Nb4SnC2As in P-6m2 by r²SCAN => energy above hull 5 meV/atom, cohesive energy 6.51 eV/atom, states at Fermi level 0.46 per eV per atom, unenhanced Sommerfeld coefficient 8.72 mJ/(mol K²), density 8.07 g/cm³, formation energy with spin-orbit coupling -0.622 eV/atom
stoichiometric Ag9In4 by r²SCAN => volume change on forming from the elements -6.21 %, heat of formation -70.3 kJ/mol, energy above competing phases -18 kJ/mol
Fe2Ni2Ga in R-3m by r²SCAN => energy above hull 50 meV/atom, cohesive energy 4.46 eV/atom, states at Fermi level 0.83 per eV per atom, unenhanced Sommerfeld coefficient 9.85 mJ/(mol K²), density 8.52 g/cm³
Mg2SSe in R-3m by r²SCAN => lowest optical phonon at the zone centre (negative if imaginary) 137.5 cm⁻¹, mean linear thermal expansion coefficient at 300 K 15.94 10⁻⁶/K, thermal expansion coefficient across the c axis at 300 K 16.07 10⁻⁶/K, thermal expansion coefficient along the c axis at 300 K 15.67 10⁻⁶/K, mean Grüneisen parameter at 300 K 1.738, heat capacity at constant pressure at 300 K 94.44 J/(mol K)
Ga5CuIrLa in Imm2, #44 by r²SCAN => energy above hull 57 meV/atom, cohesive energy 4.17 eV/atom, states at Fermi level 0.34 per eV per atom, unenhanced Sommerfeld coefficient 6.48 mJ/(mol K²), density 8.60 g/cm³, formation energy with spin-orbit coupling -0.518 eV/atom
AuLa2Si2 in C2/m, #12 by r²SCAN => energy above hull 29 meV/atom, cohesive energy 4.98 eV/atom, states at Fermi level 0.47 per eV per atom, unenhanced Sommerfeld coefficient 5.50 mJ/(mol K²), density 7.22 g/cm³, formation energy with spin-orbit coupling -0.876 eV/atom
CdCu4Er in F-43m, #216 by r²SCAN => energy above hull 0.0 meV/atom, states at Fermi level 0.44 per eV per atom, unenhanced Sommerfeld coefficient 6.18 mJ/(mol K²), density 9.88 g/cm³
amorphous Zn0.57In0.43O1.215 by r²SCAN+rVV10 (remark: a learned potential made the glass) => vibrational entropy at 300 K 2.81 k_B per atom, zero-point energy 58.0 meV/atom
ZrNH in F-43m by PET-OMAD-S (machine-learned potential) => lowest optical phonon at the zone centre (negative if imaginary) 399.9 cm⁻¹, mean linear thermal expansion coefficient at 300 K 4.623 10⁻⁶/K, mean Grüneisen parameter at 300 K 1.167, heat capacity at constant pressure at 300 K 42.90 J/(mol K), entropy at 298.15 K 39.36 J/(mol K)
amorphous (SiO2)0.64(Li2O)0.36 by r²SCAN+rVV10 (remark: a learned potential made the glass) => vibrational entropy at 300 K 1.78 k_B per atom, zero-point energy 92.6 meV/atom
PdLa4Ge3 in Pmm2, #25 by r²SCAN => energy above hull 94 meV/atom, cohesive energy 4.82 eV/atom, states at Fermi level 0.67 per eV per atom, unenhanced Sommerfeld coefficient 12.72 mJ/(mol K²), density 6.76 g/cm³
Sn2AuNi9 in P4/mmm, #123 by PBEsol+DMFT => electronic heat capacity coefficient γ 75.54 mJ/(mol K²)
WTiO3(100) slab in C2/m, #12, 10.4 Å thick by PBEsol+DMFT => electronic heat capacity coefficient γ 6.135 mJ/(mol K²)
La4PdGa12 in Im-3m by r²SCAN => energy above hull 94 meV/atom, cohesive energy 3.80 eV/atom, states at Fermi level 0.26 per eV per atom, unenhanced Sommerfeld coefficient 10.5 mJ/(mol K²), density 7.06 g/cm³
Ag9In4 alloyed with Pd at 14 of 36 Ag positions and Pb at 6 of 16 In positions by r²SCAN => volume change on forming from the elements -7.26 %, heat of formation -0.2207 eV/atom, energy above competing phases 0.0505 eV/atom
Bi2CaSb in P4/mmm, #123 by r²SCAN+rVV10 => energy above hull 126 meV/atom, cohesive energy 2.95 eV/atom, states at Fermi level 0.41 per eV per atom, unenhanced Sommerfeld coefficient 3.92 mJ/(mol K²), density 8.24 g/cm³, formation energy with spin-orbit coupling -0.411 eV/atom